DFT results

Formula	Space group	Method	Result
CaMg5O6	C2/m	DFT-HSE06	net magnetic moment 0.00 μB/formula unit
AlFe3Zr2	R-3m, no. 166	DFT-r2SCAN	magnetic moment 0.00 μB/formula unit